Compound; Space group; Method; Result
Cu2MnTe4; Imma, orthorhombic; r2SCAN; local magnetic moment on Mn 3.73 μ_B
TiNb3Fe8; R3m, rhombohedral; r2SCAN; local magnetic moment on Ti -0.96 μ_B
Na3MnCl6; P2_1/c, monoclinic; r²SCAN+U; local magnetic moment on Mn 3.80 μ_B
Tutton salt K2Ni(SO4)2·6H2O; -; r²SCAN+U; local magnetic moment on Ni 1.73 μ_B
Tl5Mn3Cl12; P-62m, hexagonal; r²SCAN+U+rVV10; local magnetic moment on Mn 4.44 μ_B
C32H28N4NiO8; P-1, triclinic; r²SCAN+rVV10; local magnetic moment on Ni 1.65 μ_B
MgCoMn3O8; C2/m, monoclinic; r²SCAN+U; local magnetic moment on Co -1.80 μ_B
Ni5PtZn2; Cmmm; r2SCAN; local magnetic moment on Pt 0.15 μ_B